Simulation summary

At the r2SCAN+U with independent particles and r2SCAN+U's gap level, Mg9V10O24 (P-1) shows a polarization anisotropy of the absorption onset of 0.22 eV, an ion-clamped dielectric constant within the independent-particle approximation (IPA) of 4.62, a linear absorption coefficient at a wavelength of 589 nm of 5.03 per μm and a theoretical maximum solar cell efficiency for a film 30 nm thick of 2.5 %.
When Ti2O3 (R-3c) is measured, the electronic permittivity is 31.2 (in the basal plane, IR reflectance oscillator fit). According to r2SCAN+U with independent particles and r2SCAN+U's gap, Ti2O3 (C2/c) has a polarization anisotropy of the absorption onset of 0.14 eV, an ion-clamped dielectric constant within the independent-particle approximation (IPA) of 6.86, a linear absorption coefficient at a wavelength of 589 nm of 17.11 per μm and a theoretical maximum solar cell efficiency for a film 30 nm thick of 10.6 %.
According to r2SCAN with independent particles and HSE06's gap, pyrochlore La₂Sn₂O₇ (gap: HSE06, wavelength: 589, thickness: 500) has a polarization anisotropy of the absorption onset of 0.00 eV, a linear absorption coefficient at a wavelength of 589 nm of 0.00 per μm, a theoretical maximum solar cell efficiency for a film 500 nm thick of 0.0 %, an ion-clamped dielectric constant within the independent-particle approximation (IPA) of 3.92 and an Abbe coefficient of 38.3.
At the r2SCAN with independent particles and HSE06's gap level, PdPS (No. 60) (gap: HSE06, wavelength: 1550, thickness: 500) shows a polarization anisotropy of the absorption onset of 0.09 eV, a linear absorption coefficient at a wavelength of 1550 nm of 0.00 per μm, a theoretical maximum solar cell efficiency for a film 500 nm thick of 20.2 % and an ion-clamped dielectric constant within the independent-particle approximation (IPA) of 10.86.